Computed values

Sc$_{2}$Zn$_{3}$Ge in R-3m, #166
functional: HISS
cell volume V (hexagonal axes, 18 atoms): 306.0 Å³

MgGa$_{2}$S$_{4}$ in I-42m, #121
functional: r²SCAN+rVV10
volume of the unit cell: 302.5 Å³
number of atoms in the cell: 14
volume per atom: 21.61 Å³

Cs$_{2}$Ba$_{3}$(P$_{2}$O$_{7}$)$_{2}$ in P2$_{1}$2$_{1}$2$_{1}$, #19
functional: r²SCAN+D4
unit-cell volume (92 atoms): 1614 Å³
volume per atom: 17.54 Å³

D022 TiAl$_{3}$
functional: r²SCAN
volume of the conventional unit cell (8 atoms): 125.2 Å³
volume per atom: 15.65 Å³

Nb$_{2}$Ni in Fmmm, #69
functional: HSE06
cell volume V: 182.7 Å³
number of atoms in the cell: 12

B2 NbRu
functional: LDA
cell volume: 30.56 Å³
number of formula units Z: 1
volume per atom: 15.28 Å³

Ta$_{2}$SiAs$_{2}$ in I-4m2, #119
functional: r²SCAN
cell volume (Z = 4): 332.4 Å³
volume per atom: 16.62 Å³

BiMnSe$_{3}$ in C2/m, #12
functional: rev-vdW-DF2
unit cell volume (Z = 4): 493.6 Å³
volume per atom: 24.68 Å³

ZnSnN$_{2}$ in Pmc2$_{1}$, #26
functional: r²SCAN+rVV10
volume of the conventional unit cell: 106.9 Å³
number of atoms in the cell: 8

Y$_{2}$PdSe in R-3m, #166
functional: PBEsol
unit-cell volume (hexagonal axes): 282.1 Å³
number of formula units Z: 3

Ti$_{3}$Cu$_{2}$As$_{4}$ in R-3m, #166
functional: r²SCAN
conventional cell volume (hexagonal axes): 447.1 Å³
number of formula units Z: 3

CoCu3Ni4 in P4/mmm
functional: PBEsol
cell volume V (Z = 1): 85.54 Å³
volume per atom: 10.69 Å³